Crystal; Space group; Theory; Result
LaS₃H₃; P6₃/m, No. 176; r²SCAN; "u_rms of La along c at 298 K 0.095 angstrom; rms displacement of La perpendicular to c at 298 K 0.110 angstrom; u_rms of H along c at 298 K 0.271 angstrom; rms displacement of H perpendicular to c at 298 K 0.210 angstrom; u_rms of S along c at 298 K 0.124 angstrom; rms displacement of S perpendicular to c at 298 K 0.121 angstrom"
Ca7NiIr2O12; R32; r2SCAN+U; "u_rms of Ca along c at 298 K 0.078 angstrom; rms displacement of Ca perpendicular to c at 298 K 0.084 angstrom; u_rms of Ni along c at 298 K 0.070 angstrom; rms displacement of Ni perpendicular to c at 298 K 0.104 angstrom; u_rms of Ir along c at 298 K 0.052 angstrom; rms displacement of Ir perpendicular to c at 298 K 0.061 angstrom"
Ca2PtO4; Cmmm; r²SCAN; "root mean square displacement (RMSD) of O along the crystallographic a axis at 298 K 0.080 angstrom; RMS atomic displacement (O, b axis, 298 K) 0.078 angstrom; u_rms of O along c at 298 K 0.072 angstrom"
BaZnOTe; P63mc; r2SCAN+rVV10; "u_rms of Te along c at 298 K 0.095 angstrom; rms displacement of Te perpendicular to c at 298 K 0.101 angstrom"
Sr₂P₂TeO₉; P-1, No. 2; r²SCAN; "root mean square displacement (RMSD) of Te along the crystallographic a axis at 298 K 0.076 angstrom; RMS atomic displacement (Te, b axis, 298 K) 0.079 angstrom; u_rms of Te along c at 298 K 0.080 angstrom; root mean square displacement (RMSD) of O along the crystallographic a axis at 298 K 0.108 angstrom; RMS atomic displacement (O, b axis, 298 K) 0.107 angstrom; u_rms of O along c at 298 K 0.107 angstrom"
La₂(HPO₃)₃·2H₂O; P-1, No. 2; r²SCAN; "root mean square displacement (RMSD) of P along the crystallographic a axis at 298 K 0.098 angstrom; RMS atomic displacement (P, b axis, 298 K) 0.097 angstrom; u_rms of P along c at 298 K 0.096 angstrom; root mean square displacement (RMSD) of O along the crystallographic a axis at 298 K 0.137 angstrom; RMS atomic displacement (O, b axis, 298 K) 0.131 angstrom; u_rms of O along c at 298 K 0.138 angstrom"
RbLiLa2Se4; Cmcm; r2SCAN+rVV10; "root mean square displacement (RMSD) of Rb along the crystallographic a axis at 298 K 0.131 angstrom; RMS atomic displacement (Rb, b axis, 298 K) 0.133 angstrom; u_rms of Rb along c at 298 K 0.178 angstrom; root mean square displacement (RMSD) of Li along the crystallographic a axis at 298 K 0.126 angstrom; RMS atomic displacement (Li, b axis, 298 K) 0.147 angstrom; u_rms of Li along c at 298 K 0.118 angstrom"
ErMoO4F; P21/c; r²SCAN; "root mean square displacement (RMSD) of Er along the crystallographic a axis at 298 K 0.073 angstrom; RMS atomic displacement (Er, b axis, 298 K) 0.076 angstrom; u_rms of Er along c at 298 K 0.067 angstrom; root mean square displacement (RMSD) of Mo along the crystallographic a axis at 298 K 0.076 angstrom; RMS atomic displacement (Mo, b axis, 298 K) 0.068 angstrom; u_rms of Mo along c at 298 K 0.073 angstrom"